Computed values

## monoclinic Sc₂Co₂Ge [#15]
DFT (r2SCAN) results
elastic stiffness C46: 6.5 GPa